Calculated properties

1. SrYO(BO<sub>3</sub>) in Pnma, orthorhombic, n-type carriers: HSE06 with spin–orbit coupling Seebeck coefficient (1e+18 cm⁻³ doping, 600 K) -510 uV/K, Seebeck coefficient (1e+19 cm⁻³ doping, 600 K) -314 uV/K, Seebeck coefficient (1e+20 cm⁻³ doping, 600 K) -139 uV/K, Seebeck coefficient (1e+21 cm⁻³ doping, 600 K) -52 uV/K
2. Ba<sub>2</sub>CdTe<sub>3</sub> in Pnma, orthorhombic: r²SCAN+rVV10 shifted to the HSE06 gap n<sub>a</sub>(589 nm) 2.84, n<sub>b</sub>(589 nm) 2.83, refractive index for 589 nm light polarised parallel to the c-axis 2.83
3. YBiTe<sub>3</sub> in R3m, rhombohedral: r²SCAN+D4 epitaxial strain on h-BN(0001) (best simple symmetry-preserving lattice match) 1.13 %
4. K3Sb2 in C2/c: r²SCAN+rVV10 imaginary part of the dielectric constant due to interband transitions at 3 eV 6.4, imaginary part of the dielectric constant due to interband transitions at 5 eV 4.9